DFT results

With r2SCAN, we obtain for V6SnAs (space group Pm-3) a magnetic moment per atom of 0.00 μ_B/atom. Calculations on TiTaFe2 (space group Fm-3m) with r2SCAN yield a magnetic moment per atom of 0.26 μ_B/atom.